DFT results

With r²SCAN+rVV10, we obtain for 1T-platinum(IV) selenide in P-3m1 (remark: doubtful: it relaxed to a cell whose proportions differ from the given one's by over 8%) a unit-cell volume (3 atoms) of 63.32 Å³ and a volume per atom of 21.11 Å³.
With r²SCAN+rVV10, we obtain for K2Na2NpS4 in C2/m a unit-cell volume of 512.5 Å³ and a number of atoms in the cell of 18.